r2SCAN predicts that CuMn$_2$O$_3$ [Immm] has a net magnetic moment μ of 0.0 μ_B/atom. r2SCANh gives Ca2Mg3ZnP4 [Pm] a net magnetic moment μ of 0.0 μ_B/atom. r2SCAN+U gives FeBrCl [I$\bar{4}$] a net magnetic moment μ of 0.0 μ_B/atom. r2SCAN+rVV10 gives Sr$_2$BiO$_3$I [P2$_1$/m] a net magnetic moment μ of 0.0 μ_B/atom. r2SCAN predicts that Rb$_4$Pb$_2$Ti$_3$O$_7$ [P$\bar{1}$] has a net magnetic moment μ of 0.0 μ_B/atom. r2SCAN predicts that Th3O4Br4 [C2/m] has a net magnetic moment μ of 0.0 μ_B/atom. r2SCAN gives Fe$_2$NiIrPt [Cm] a net magnetic moment μ of 1.6 μ_B/atom. HSE06 gives Li5BiO5 [P-1] a net magnetic moment μ of 0.0 μ_B/atom. LDA predicts that Al$_2$V$_2$Re$_2$O$_{15}$ [R$\bar{3}$m] has a net magnetic moment μ of 0.0 μ_B/atom. PBEsol predicts that Nd$_2$ThN$_3$ [I4/mmm] (remark: 4f moments left out) has a net magnetic moment μ of 0.0 μ_B/atom. PBE predicts that CrBeB [Cmcm] has a net magnetic moment μ of 0.0 μ_B/atom. r2SCAN gives ScIr$_4$Ga$_3$ [Im$\bar{3}$m] a net magnetic moment μ of 0.0 μ_B/atom.